Task: estimate the r2SCAN result for NpO10Pu4 (I4/m).
Answer: unit cell volume 394.5 Å³ and number of atoms in the cell 30

Q: What does rev-vdW-DF2 give for Sn2SSe (Pmn21)?
A: The unit-cell volume is 208.3 Å³ and the number of atoms in the cell is 8.

Task: estimate the PET-OMAD-S+D3(BJ) (machine-learned potential) result for C3BrN (P21/m).
Answer: volume of the unit cell 176.6 Å³, number of formula units Z 2 and volume per atom 17.66 Å³

Q: What does r2SCAN give for MgCdO2 (R3m)?
A: The unit cell volume (hexagonal axes, 12 atoms) is 167.4 Å³.